Calculated properties

2D heterostructure HfSeS/WSeTe by r²SCAN+rVV10 with HSE06 band edges (remark: unreliable, as it has next to no gap; this method failed a lab check: barrier for holes) → hole barrier from the lower sheet into the upper 1.350 eV
Li3In17N18 (Pm), copper at an interstitial site (Cu_i) by r2SCAN (remark: may include the filling of a band) → binding energy of one added Cu atom -1.15 eV
FeScTeO6 (P42nm) by r²SCAN+U → energy above hull 18 meV/atom, density 5.29 g/cm³, formation energy with spin-orbit coupling -2.125 eV/atom
TaV2S3Se3 (Cm), on the lattice of TaMo2S3Se3 by PBEsol+DMFT → largest lasting moment of a d shell in the paramagnet 0.708 μB, largest instantaneous moment of a d shell 1.903 μB, mass enhancement of the quasiparticles 1.613
La2YIr4Ge3 (P-4m2) by r2SCAN → calculated band gap 0.00 eV
LiTaIrAl (F-43m), (001) plane strained biaxially by +3% by PBEsol (remark: doubtful) → static dielectric constant 35.4
Sc5SbBi4 (Immm) by PBEsol → density of states within about 0.2 eV of the Fermi level 0.204 states/eV per atom, shear modulus (Hill average) 33.96 GPa, Young's modulus (Hill average) 87.00 GPa, Poisson's ratio (Hill average) 0.281, longitudinal speed of sound in a polycrystal 3.830 km/s, transverse speed of sound in a polycrystal 2.114 km/s
zircon-type ScPO4 (I41/amd), interstitial H by HSE06 → transition level above valence band (+1/-1) 4.91 eV, transition level below conduction band (+1/-1) 1.79 eV
PuCl5F (Imm2) by r²SCAN+rVV10 → mean Bader basin volume (Pu) 17.0 Å³, mean Bader basin volume (Cl) 31.3 Å³, mean Bader basin volume (F) 15.9 Å³
Sc5ZrPt4 (P4/mmm) by r2SCAN → absorption of a small sphere in water (400 to 700 nm) 31 μm²/μm³, absorption of a small sphere in water (700 to 1350 nm) 4.8 μm²/μm³
Ti3PtS4Se2Te2 (P1) by rVV10 → shear modulus (Hill average) 18.35 GPa, Young's modulus (Hill average) 46.78 GPa, Poisson's ratio (Hill average) 0.275
Sc5Zr4N10 (C2/m) by r2SCAN → width of hyperbolic range 0.00 eV, mean interband ε2 from 800 to 2500 nm 3.5
Cs3(B12H12)Br (R-3m) by r2SCAN → field gradient Vzz (Cs) -5.49 ×10²¹ V/m², field gradient's asymmetry (Cs) 0.16, quadrupole coupling size (Cs) 0.455 MHz, highest NQR line (Cs) 0.097 MHz, field gradient Vzz (Br) -0.77 ×10²¹ V/m², field gradient's asymmetry (Br) 0.00
indium gallium zinc oxide (P2/m), nitrogen-tin pair (N_O–Sn_Ga), ordered mixed crystal by PBE0 → binding energy (positive if they attract) (N_O(0) + Sn_Ga(+1) → N_O–Sn_Ga(+1)) 0.00 eV, binding energy (positive if they attract) (N_O(-1) + Sn_Ga(+1) → N_O–Sn_Ga(0)) 0.81 eV
LuTaN2O (Pmc2_1) by r2SCAN → lowest optical phonon at the zone centre (negative if imaginary) 75.47 cm⁻¹
Ga2BP3 (P3m1) by HSE06 → calculated band gap 1.62 eV
Fm-3m BaO(100) on Pnma YScO3(001) by r²SCAN+rVV10 with HSE06 band edges → valence offset (film less substrate) 0.719 eV, conduction offset (film less substrate) -2.36 eV
PbMo(BO3)2 (R-3) by HSE06 → calculated band gap 1.47 eV
Y4N3F (Cmmm) by r2SCAN → interband ε2 (3 eV) 2.2, interband ε2 (5 eV) 3.8
K3Y3HfSe8 (R-3m) by r²SCAN + spin-orbit coupling → valence spin splitting 0.00 meV, valence spin splitting coefficient α 0.00 eV Å, conduction spin splitting 0.00 meV, conduction spin splitting coefficient α 0.00 eV Å
SrAg9Sn2 (R-3m) by r2SCAN → formation energy -0.05 eV/atom
AlB3As2P2 (Fmm2) by HISS → calculated band gap 1.62 eV
Hg3Mg2Zn2Se7 (P1) by mBJ → calculated band gap 1.63 eV
Zn2Ga8Sn (Cmmm) by r2SCAN → electrons per atom (filled shells, Zn 3d) 9.9, band centre from the Fermi level (filled shells, Zn 3d) -7.75 eV, electrons per atom (filled shells, Ga 4s) 1.2, band centre from the Fermi level (filled shells, Ga 4s) -6.11 eV, electrons per atom (filled shells, Ga 4p) 2.1, band centre from the Fermi level (filled shells, Ga 4p) -3.75 eV